Crystal, Space group, Functional, Result
cubic Mn3AlC, Pm-3m, DFT (r2SCAN), "proportion of the positive part of the thermal expansion coefficient α at room temperature cancelled by phonons with Grüneisen parameter γ < 0, from the r2SCAN functional 0.00 %; orientationally averaged coefficient of linear thermal expansion αL at room temperature from fully quasiharmonic r²SCAN calculations 8.6 ppm/°C; absolute deviation of the average CLTE at room temperature from 21 × 10⁻⁶/K, calculated with r²SCAN 12.6 ppm/°C"
monoclinic Al10Si2O19, Pm, DFT (r2SCAN), "proportion of the positive part of the thermal expansion coefficient α at room temperature cancelled by phonons with Grüneisen parameter γ < 0, from the r2SCAN functional 15 %; orientationally averaged coefficient of linear thermal expansion αL at room temperature from fully quasiharmonic r²SCAN calculations 2.9 ppm/°C"
beta-CdP2, P43212, DFT (r2SCAN), "proportion of the positive part of the thermal expansion coefficient α at room temperature cancelled by phonons with Grüneisen parameter γ < 0, from the r2SCAN functional 6 %; orientationally averaged coefficient of linear thermal expansion αL at room temperature from fully quasiharmonic r²SCAN calculations 6.9 ppm/°C; highest linear thermal expansivity over all directions at room temperature from r2SCAN 7.3 ppm/°C; minimum principal CTE α_min at room temperature (r2SCAN) 5.8 ppm/°C; r2SCAN linear CTE along the least expanding axis at room temperature 5.8 ppm/°C"